{"compound": "Au₂Pd₅Y", "space_group": "I4/mmm", "method": "DFT-r2SCAN", "volume-specific absorption cross-section σ_abs/V of a small sphere in H₂O (400–700 nm) [μm²/μm³]": 16, "volume-specific absorption cross-section σ_abs/V of a small sphere in H₂O (700–1350 nm) [μm²/μm³]": 4.5}
{"compound": "1L-MoS₂ supported on PtTe₂", "method": "r2SCAN+rVV10 with HSE06 band edges", "remark": "this method failed a lab check: a barrier's change between two contacts, against spectra", "electron barrier height [eV]": 0.346, "hole barrier height [eV]": 1.731}
{"compound": "monoclinic HfO2", "space_group": "P21/c", "system": "Ca on Hf's site next to N on O's site", "method": "DFT-r2SCAN", "remark": "the host may rearrange around Ca_Hf(0); the host may rearrange around N_O(+3)", "binding energy Eb for Ca_Hf⁰ + N_O³⁺ ⇌ (Ca_Hf–N_O)³⁺ (positive means attraction) [eV]": 2.55}
{"compound": "MgPb₃S₄", "space_group": "C2/m", "system": "+1% biaxial strain in the (001) plane", "method": "DFT (LDA)", "directionally averaged hole effective mass (harmonic mean) [m₀]": 0.231}
{"compound": "Rb2CaMnF6", "space_group": "Fm-3m", "method": "r2SCAN+U", "Mn–F nearest-neighbor distance [angstrom]": 2.12, "Ca–F nearest-neighbor distance [angstrom]": 2.23, "Rb–F nearest-neighbor distance [angstrom]": 3.07}
{"compound": "RhGaS", "space_group": "Pmn21", "system": "+2% uniaxial strain along [010], other dimensions held", "method": "DFT-r2SCAN", "min. optical phonon freq. at Γ (imag. as negative) [cm^-1]": 83.85}
{"compound": "CCa₂GaNi₂", "space_group": "Immm", "method": "DFT-r2SCAN", "calculated energy gap [eV]": 0.00}
{"compound": "Bi₃Ca₃Pt₂", "space_group": "Cmcm", "method": "r2SCAN+rVV10", "Fermi-level DOS including spin-orbit effects [per eV per atom]": 0.28}